Formula & Space group & Functional & Cell volume V (64 atoms) [Å³] & Volume per atom [Å³] \\
\hline
triclinic Sn$_{16}$Zn$_{15}$TcAs$_{24}$N$_8$ & P1, no. 1 & r²SCAN & 1389 & 21.70 \\